DFT results

Compound & Symmetry & Theory & Unit cell volume (6 atoms) [Å³] \\
\hline
CsSc2OsS2 & P-3m1 & DFT-r2SCAN & 135.6 \\